| Formula | Symmetry | Case | Theory | Remark | Result |
|---|---|---|---|---|---|
| Li$_5$NbO$_5$ | #12 | O vacancy, site multiplicity 4, Wyckoff letter i, coordinates 0.16, 0, 0.82 | r2SCAN with HSE06 band edges | further charges may be stable | unpaired electrons (charge +2) 0.00; unpaired electrons (charge +1) 1 |
| C18H14O2Se2 | P-1 | +0.75% biaxial strain in the (010) plane | r2SCAN+D3(BJ) | doubtful | hole mass (harmonic mean over directions) 1.555 m_e |
| Cu$_2$CdI$_3$Br | #8 | - | r2SCAN+rVV10 | - | energy above hull 57 meV/atom; cohesive energy 2.64 eV/atom; density 5.37 g/cm³; formation energy with spin-orbit coupling -0.418 eV/atom |
| CsCoTiSe$_3$ | #11 | - | r2SCAN+rVV10 | - | hole mass (along b) 1.7 m_e; hole mass (along c) 2.0 m_e; hole mass (normal to the bc plane) 18 m_e |
| Rh$_4$BeSi$_2$ | #62 | - | r²SCAN | - | shear modulus 109 GPa; Young's modulus 283 GPa |
| NbSiO$_4$ | #4 | - | r²SCAN | - | density 3.98 g/cm³; energy above competing phases 48 meV/atom; cohesive energy 6.60 eV/atom |
| BiSbSeTe$_2$ | #8 | nanosheet, 1-layer slab | MACE-MPA-0+D3(BJ) (machine-learned potential) | - | cleavage energy 0.44 J/m² |
| Ti6IrSn | Amm2 | - | r²SCAN | - | electrons per atom (filled shells, Ti 3d) 2.9; band centre from the Fermi level (filled shells, Ti 3d) -1.46 eV; electrons per atom (filled shells, Ir 5d) 7.9; band centre from the Fermi level (filled shells, Ir 5d) -3.16 eV; electrons per atom (filled shells, Sn 5s) 1.4; band centre from the Fermi level (filled shells, Sn 5s) -8.42 eV |